Computed values

Compound	Symmetry	Theory	Lowest optical phonon at the zone centre (negative if imaginary) [cm⁻¹]
ScTiV2P2	I4mm	DFT-PBEsol	191.8